DFT results

WZrBaO<sub>6</sub> (P-31c), at 600 K | r²SCAN | frequency below which phonons contribute 50% of κ<sub>L</sub> in 100 nm grains 49 cm-1 | frequency below which phonons contribute 90% of κ<sub>L</sub> in 100 nm grains 260 cm-1
Co<sub>6</sub>NbTa (Pmm2) | MACE-MPA-0 (machine-learned potential) (remark: without LO-TO splitting) | highest-frequency Γ mode without LO–TO splitting 243 cm-1
Au<sub>10</sub>Pt<sub>2</sub>Sr (Fmmm) | r²SCAN | EFG V<sub>zz</sub> (Sr) -2.23 ×10²¹ V/m² | Sr-site field-gradient asymmetry parameter 0.86 | modulus of the strontium nuclear quadrupole coupling e²Qq/h 16.4 MHz | highest ν<sub>NQR</sub>(Sr) 2.57 MHz
CaK<sub>2</sub>Cl<sub>4</sub> (C2/m), +2% biaxial strain in the (010) plane, other dimensions held | LDA | strain energy per atom 2.973 meV/atom | mean in-plane normal stress in the tension-positive convention 1.009 GPa
GaHSe (Cm) | r2SCAN+rVV10 | formation energy from the elements -0.44 eV atom⁻¹
In<sub>3</sub>Ag<sub>4</sub>Na<sub>2</sub> (P-3m1), (10-10) surface | r²SCAN | work function 3.51 eV
Ti<sub>3</sub>FeTe<sub>6</sub> (R-3) | r²SCAN | EFG V<sub>zz</sub> (Fe) -4.04 ×10²¹ V/m² | Fe-site field-gradient asymmetry parameter 0.00 | EFG V<sub>zz</sub> (Te) 9.05 ×10²¹ V/m² | Te-site field-gradient asymmetry parameter 0.22
Cr<sub>2</sub>TaN (Cmmm) | r2SCAN+rVV10 | DOS within ~0.2 eV of E<sub>F</sub> 0.667 states/eV per atom | Fermi-surface average of v<sub>F</sub> 3.331 10⁵ m/s